PBEsol gives Sr2CrWO6 (I4/m, #87) a conventional cell volume of 234.9 Å³, a number of atoms in the cell of 20 and a volume per atom of 11.75 Å³.

r2SCAN gives Fe2Ru2Pt4Ni5 (Cm) a volume of the conventional unit cell of 338.6 Å³ and a number of formula units Z of 2.

GAM gives La4Au6CuAgAl8 (I-42m) a conventional cell volume of 836.9 Å³ and a number of atoms in the cell of 40.

PBEsol predicts that Fe2Zn3 (P-3m1, #164) has a volume of the unit cell of 69.49 Å³ and a number of formula units Z of 1.

CHGNet 0.3.0 (machine-learned potential) predicts that Ti4Cr (I4/m, #87) has a unit cell volume of 158.8 Å³ and a number of atoms in the cell of 10.

r2SCAN+rVV10 predicts that RuSnSi2As5 (Pca21, #29) has a cell volume (36 atoms) of 737.6 Å³.

r2SCAN gives CaMg3In4 (P4/mmm) a unit-cell volume of 191.7 Å³, a number of atoms in the cell of 8 and a volume per atom of 23.96 Å³.

PBE+D3(BJ) predicts that moncheite (platinum ditelluride) has a conventional cell volume (Z = 1) of 72.21 Å³ and a volume per atom of 24.07 Å³.

r2SCAN gives MnCu7Al2Si2 (P2/c) a unit cell volume of 304.1 Å³ and a number of atoms in the cell of 24.

MS0 predicts that Ni3In2 (P-3m1, #164) has a volume of the unit cell of 76.05 Å³ and a number of formula units Z of 1.

LDA predicts that beta-ruthenium tetraphosphide (P-1, #2) has a unit cell volume (15 atoms) of 226.2 Å³.

r2SCAN gives YIr2P2 (P-3m1) a cell volume V (Z = 1) of 86.15 Å³.

r2SCAN gives YMoFe11 (Imm2, #44) a cell volume V of 347.9 Å³ and a number of formula units Z of 2.

HSE06 predicts that Mg2ZnO3 (Cmcm, #63) has a conventional cell volume (Z = 4) of 266.9 Å³.

r2SCAN predicts that Heusler TiNi2Al has a unit cell volume of 199.9 Å³ and a number of atoms in the cell of 16.

r2SCAN gives Nb6NiGa (Pm-3, #200) a unit-cell volume of 133.6 Å³ and a number of atoms in the cell of 8.

r2SCAN+rVV10 gives Cs2ZrBi2 (Ibam) a volume of the unit cell (Z = 4) of 969.8 Å³.

rev-vdW-DF2 predicts that BiRhTe (P213, #198) has a unit-cell volume (12 atoms) of 283.8 Å³.

PET-OMAD-S (machine-learned potential) predicts that TaPb2CGe2 (P3m1, #156) (remark: doubtful: it relaxed to a cell whose proportions differ from the given one's by over 8%) has a unit-cell volume (6 atoms) of 128.7 Å³.

PET-MAD-S 1.6+D3(BJ) (machine-learned potential) gives Cu8SF6 (R-3, #148) (remark: doubtful: it relaxed to a cell whose proportions differ from the given one's by over 8%) a volume of the unit cell (hexagonal axes, Z = 3) of 537.4 Å³ and a volume per atom of 11.94 Å³.

GFN1-xTB (tight binding) predicts that ordered CuCl0.5Br0.5 (P3m1, #156) has a cell volume (12 atoms) of 271.4 Å³.

SOGGA predicts that cobalt monotelluride (CoTe) (P63/mmc, #194) has a cell volume (4 atoms) of 65.78 Å³.

PET-OMat-S+D3(BJ) (machine-learned potential) predicts that Ag2HfTeO6 (Fm-3m, #225) has a unit cell volume of 504.7 Å³ and a number of atoms in the cell of 40.

PBEsol predicts that Sc2InN (P63/mmc, #194) has a volume of the unit cell of 133.8 Å³, a number of formula units Z of 2 and a volume per atom of 16.73 Å³.